r2SCAN+U run on MoNb2Ba3O9 (P-3m1), temperature: 300 K finished: frequency below which heat is carried (50%) = 67 cm-1, frequency below which heat is carried (90%) = 239 cm-1
r2SCAN+rVV10 run on C14H21NO (P21) finished: mean Bader basin volume (C) = 8.2 Å³, mean Bader basin volume (H) = 6.7 Å³, mean Bader basin volume (O) = 18.5 Å³, mean Bader basin volume (N) = 10.8 Å³
r2SCAN+SOC run on MgSrRb2Br6 (P21/c) finished: valence spin splitting = 0.00 meV, valence spin splitting coefficient α = 0.00 eV Å, conduction spin splitting = 0.00 meV, conduction spin splitting coefficient α = 0.00 eV Å
r²SCAN run on HfZnN2 (P3m1) (remark: signs depend on the cell's orientation) finished: piezoelectric strain coefficient (d15) = 17.6 pC/N, piezoelectric strain coefficient (d22) = -8.0 pC/N, piezoelectric strain coefficient (d31) = 0.3 pC/N, piezoelectric strain coefficient (d33) = -1.4 pC/N
HSE06+SOC run on ZnCdTe2 (Cm) finished: undoped Seebeck coefficient with scattering by density of states (900 K) = -884 μV/K
HSE06 run on Zn2MnAs2O8 (P-1) finished: calculated least direct gap = 3.07 eV
r²SCAN run on SnAl2O4 (Ama2) finished: energy above hull = 82 meV/atom, cohesive energy = 5.80 eV/atom, density = 3.99 g/cm³, formation energy with spin-orbit coupling = -2.678 eV/atom
r2SCAN+U run on CrInF6 (R-3) finished: formation energy = -2.9 eV/atom